{"compound": "KRuV2O8", "space_group": "C2/m", "method": "DFT-HSE06", "calculated least direct gap [eV]": 2.25}
{"compound": "TaWNi", "space_group": "Ima2", "method": "DFT-HSE06", "formation energy [eV per atom]": -0.02}
{"compound": "Ag2BeGeO4", "space_group": "I-4", "method": "DFT-r2SCAN", "electron mass (in the ab plane) [m_e]": 0.33, "electron mass (along c) [m_e]": 0.36}
{"compound": "Fe3Ni12Al", "space_group": "P4/mmm", "method": "DFT-r2SCAN", "nearest neighbours (Fe–Ni) [Å]": 2.46, "nearest neighbours (Ni–Ni) [Å]": 2.47, "nearest neighbours (Ni–Al) [Å]": 2.49}
{"compound": "Ni2SSe2", "space_group": "R-3m", "method": "rev-vdW-DF2", "density of states within about 0.2 eV of the Fermi level [states/eV per atom]": 0.622}
{"compound": "BaPt", "space_group": "P63/mmc", "method": "DFT-r2SCAN", "colour CIELAB (L*)": 63, "colour CIELAB (a*)": 3, "colour CIELAB (b*)": -5, "colour CIELAB (C*)": 6}
{"compound": "La2Cu15Ag2", "space_group": "R-3m", "method": "DFT-r2SCAN", "colour CIELAB (L*)": 81, "colour CIELAB (a*)": 3, "colour CIELAB (b*)": 5, "colour CIELAB (C*)": 6}
{"compound": "NbGa", "space_group": "Cmcm", "method": "DFT-PBEsol", "lowest optical phonon at the zone centre (negative if imaginary) [cm⁻¹]": 95.70}
{"compound": "Ga5AlAs4Sb2", "space_group": "P3m1", "system": "(0001) in-plane biaxial strain of +2.4%", "method": "DFT-r2SCAN", "energy relative to the unstrained cell [meV/atom]": 12.49, "mean in-plane stress, positive in tension [GPa]": 3.350}
{"compound": "TiTaMnFe", "space_group": "P4mm", "method": "r2SCAN with spin–orbit coupling", "orbital moments (spins along c, Ti) [μB]": -0.002, "orbital moments (spins along a, Ta) [μB]": -0.007}
{"compound": "NbVSi", "space_group": "Pnma", "method": "DFT-r2SCAN", "interband ε2 (3 eV)": 19, "interband ε2 (5 eV)": 9.2}
{"compound": "BaPt2As2", "space_group": "I4/mmm", "method": "DFT-r2SCAN", "lattice constant a [Å]": 4.716, "lattice constant c [Å]": 9.833, "density [g/cm³]": 10.29, "mean distance to the nearest neighbour [Å]": 2.713}
{"compound": "Ba2Nb2O7", "space_group": "C2/m", "method": "DFT-r2SCAN", "quadrupole coupling size (Nb) [MHz]": 38.0, "highest NQR line (Nb) [MHz]": 6.31}
{"compound": "HfGeTe4(010) [Cmc21]/Si3N4(10-10) [P63/m]", "method": "r2SCAN+rVV10", "work of separation [J/m²]": 0.526, "shortest distance across [Å]": 2.07, "interface dipole [eV]": -0.618}
{"compound": "Ni2ScSnO6", "space_group": "R3", "method": "r2SCAN+U", "states at the Fermi level per eV per atom of its element (Ni 3d)": 0.27, "states at the Fermi level per eV per atom of its element (Sc 3d)": 0.034, "states at the Fermi level per eV per atom of its element (Sn 5s)": 0.001, "states at the Fermi level per eV per atom of its element (Sn 5p)": 0.008, "states at the Fermi level per eV per atom of its element (O 2p)": 0.21}
{"compound": "Li3BaP2", "space_group": "C2/m", "method": "DFT-r2SCAN", "electron mass (along c) [m_e]": 0.33, "electron mass (along b) [m_e]": 0.79, "electron mass (normal to the bc plane) [m_e]": 12}
{"compound": "CdCuO2", "space_group": "I-42d", "method": "WC", "calculated band gap [eV]": 0.00}
{"compound": "Rb2MgSnSe4", "space_group": "I-42m", "method": "r2SCAN+rVV10", "electron effective mass [electron masses]": 0.41}
{"compound": "LiNiSn", "space_group": "P63/mmc", "method": "DFT-r2SCAN", "density [g/cm³]": 6.74, "energy above competing phases [meV/atom]": 24, "cohesive energy [eV/atom]": 3.46, "states at Fermi level [per eV per atom]": 0.36}
{"compound": "Sn3Ge3Si4", "space_group": "R3m", "method": "DFT-PBEsol", "lowest optical phonon at the zone centre (negative if imaginary) [cm⁻¹]": 35.15}
{"compound": "Ba3Cu2O5", "space_group": "Immm", "method": "DFT-HSE06", "sizes of the largest moments within atomic spheres (Cu) [μB]": 0.62}
{"compound": "C6H8CdCl2N2", "space_group": "P21/m", "method": "r2SCAN+rVV10", "shear modulus [GPa]": 6.2, "Young's modulus [GPa]": 16.6, "Poisson ratio": 0.34, "density [g/cm³]": 2.24, "hydrostatic bulk modulus [GPa]": 15.6, "universal anisotropy index": 2.6}
{"compound": "Ca2Cu7Al", "space_group": "P-4m2", "method": "DFT-r2SCAN", "interband ε2 (3 eV)": 5.7, "interband ε2 (5 eV)": 4.1}
{"compound": "BaHfF6", "space_group": "Cmme", "method": "DFT-r2SCAN", "bulk over shear modulus": 2.36, "longitudinal sound speed [km/s]": 4.19, "transverse sound speed [km/s]": 2.18, "mean sound speed [km/s]": 2.44, "Debye temperature [K]": 296, "minimum lattice thermal conductivity [W/(m K)]": 0.79}